Calculated properties

Q: What does LDA give for Ag6CuNiIn4 (space group Cm)?
A: The Ag₃CuIn₂–Ag₃NiIn₂ mixing energy (Amm2 endmembers as reference) is 1.752 meV/atom.